r2SCAN+U predicts that Ba2Ni2ClF7 (P2_1/m, #11) has a mean Bader charge (Ba) of 1.73 e, a mean Bader charge (Ni) of 1.44 e, a mean Bader charge (Cl) of -0.73 e and a mean Bader charge (F) of -0.80 e.

MACE-MPA-0 (machine-learned potential) gives Fe5Co4Mn (P4/mmm, #123) an elastic constant C44 of 140.7 GPa, a Poisson's ratio (Hill average) of 0.271, a longitudinal speed of sound in a polycrystal of 6.148 km/s, a transverse speed of sound in a polycrystal of 3.444 km/s and an elastic Debye temperature of 504.0 K.

r2SCAN+U predicts that Mn3FeO8 (P6_3mc, #186) has an electron density of states mass of 7.9 m_e, an effective density of conduction states at 300 K of 5.6e+20 per cm³, a distance to the next conduction band of its spin of 0.07 eV, a distance to the conduction bottom of the other spin of 0.90 eV, a hole mass of 14 m_e and a hole density of states mass of 12 m_e.

r2SCAN gives K2F13 (P-1) an electrons per atom (filled shells, K 3p) of 6.0, a band centre from the valence band top (filled shells, K 3p) of -9.79 eV, an electrons per atom (filled shells, F 2p) of 5.1 and a band centre from the valence band top (filled shells, F 2p) of -2.94 eV.